r²SCAN gives Mg15Mn (P-6m2, no. 187) a bare plasma frequency ω_pl of 4.99 eV, a root mean square (RMS) electron velocity on the Fermi surface of 7.43 ×10⁵ m/s, a ρ·λ of 16.0 ×10⁻¹⁶ Ω m², a lowest plasma frequency ω_p of 4.53 eV, a largest principal value of ω_p of 5.21 eV and a ρ_0λ along the best axis of 14.7 ×10⁻¹⁶ Ω m².

r²SCAN gives CoNi2RhIr (P21/m) a d ln μ/d ln V of the magnetic moment μ of 1.61 and a modulus of hydrostatic compression of 239 GPa.